Within r²SCAN, Zn on Ga's site next to a vacancy of Ga in InGaZnO4 (space group P2/m) (an ordered alloy) (remark: Zn_Ga–v_Ga(+1) can rearrange into a lower defect; the host may rearrange around Zn_Ga–v_Ga(+1); the host may rearrange around v_Ga(0); v_Ga can rearrange into a lower defect) is found to have an E_bind ((Zn_Ga-V_Ga)⁺¹ formed from Zn_Ga⁺¹ + V_Ga⁰, positive if bound) of 1.03 eV.

Y on Ge's site next to interstitial H in α-quartz GeO2 (space group P3121) was studied in r²SCAN (remark: Y_Ge can rearrange into a lower defect), where its E_bind ((Y_Ge-Hᵢ)⁺¹ formed from Y_Ge⁰ + Hᵢ⁺¹, positive if bound) equals 0.98 eV and its E_bind ((Y_Ge-Hᵢ)⁰ formed from Y_Ge⁻¹ + Hᵢ⁺¹, positive if bound) equals 1.51 eV.

P on Si's site next to interstitial H in zinc-blende SiGe (space group F-43m) (an ordered alloy) was studied in r²SCAN (remark: P_Si(+1) can rearrange into a lower defect), where its E_bind ((P_Si-Hᵢ)⁰ formed from P_Si⁺¹ + Hᵢ⁻¹, positive if bound) equals 0.44 eV.

Within HSE, a defect pair of an O self-interstitial and an O self-interstitial (Oᵢ–Oᵢ) in beta-Ga₂O₃ (space group C2/m, #12) is found to have an E_bind (Fermi level at the host's own trapped hole's level, positive if bound) of 0.01 eV, an E_bind (E_F at midgap, positive if bound) of 0.25 eV and an E_bind (neutral defects, positive if bound) of 0.25 eV.

Within r²SCAN, a defect pair of Al at the Hf position and Y at the Hf position (Al_Hf–Y_Hf) in ordered Hf₀.₅Zr₀.₅O₂ (space group Pc, #7) (ordered alloy structure) is found to have an E_bind ((Al_Hf-Y_Hf)⁻² formed from Al_Hf⁻¹ + Y_Hf⁻¹, positive if bound) of -0.01 eV.

A defect pair of C at the O position and P at the Si position (C_O–P_Si) in low quartz (O₂Si) was studied in HSE, where its E_bind ((C_O-P_Si)⁰ formed from C_O⁻¹ + P_Si⁺¹, positive if bound) equals 2.49 eV.

Within HSE, a defect pair of a H interstitial defect and a H interstitial defect (Hᵢ–Hᵢ) in ZB AsGa is found to have an E_bind ((Hᵢ-Hᵢ)⁰ formed from Hᵢ⁻¹ + Hᵢ⁺¹, positive if bound) of 2.25 eV.

A defect pair of Ag at the Zn position and N at the O position (Ag_Zn–N_O) in wurtzite OZn (space group P6₃mc, #186) was studied in PBE0, where its E_bind ((Ag_Zn-N_O)⁺² formed from Ag_Zn⁰ + N_O⁺², positive if bound) equals 2.10 eV, its E_bind ((Ag_Zn-N_O)⁰ formed from Ag_Zn⁰ + N_O⁰, positive if bound) equals 0.87 eV and its E_bind ((Ag_Zn-N_O)⁻¹ formed from Ag_Zn⁻¹ + N_O⁰, positive if bound) equals 0.73 eV.